| compound | symmetry | system | method | energy separation between spin-up and spin-down conduction band edges from one-shot GW on r2SCAN [eV] | valence band edge spin splitting (G0W0 on r2SCAN) [eV] |
|---|---|---|---|---|---|
| LiMn2O4 | Imma | start: r²SCAN | G0W0@r²SCAN | 0.26 | 0.00 |